Simulation summary

r2SCAN meta-GGA run on Ca2La6CoRu in #225 finished: reflectance trough wavelength = 630 nm, reflectance at the dip minimum = 50 %
r2SCAN meta-GGA run on TaNbInC in P-6m2 finished: reflectance trough wavelength = 720 nm, reflectance at the dip minimum = 45 %